First-principles data

NbAl2 (P6422) / HSE06 / cell volume per atom: 16.8 Å3/atom
MgNi3F8 (R-3m), 300 K / r²SCAN+U+rVV10 / median group velocity of heat-carrying phonons along the direction of lowest thermal conductivity: 1.2 km s⁻¹ / median lifetime of heat-carrying phonons along the direction of lowest thermal conductivity: 9.3 ps
LaMg3Pt2 (Immm) / r²SCAN / width of the hyperbolic region: 0.00 eV / ⟨ε2^inter⟩ (800–2500 nm): 50
C7H14N4O5S (P1) / r²SCAN+rVV10 shifted to the HSE06 gap / direct absorption onset at α = 1 μm⁻¹: 5.04 eV / theoretical onset–gap separation (E_onset − E_gap): 0.18 eV / direct absorption onset at α = 10 μm⁻¹: 5.09 eV / coefficient of direct absorption for 589 nm light: 0.00 per μm / ideal solar cell efficiency for a 0.5 μm thick absorber with direct absorption only: 0.0 %